First-principles data

Na2MnGe2Se6 (I4/mcm)
functional: r²SCAN0
remark: in its own antiferromagnetic order
magnetic moment: 0.00 μB/formula unit

AlWO4 (C2/m)
functional: r²SCAN+U+rVV10
net magnetic moment: 0.00 μB/formula unit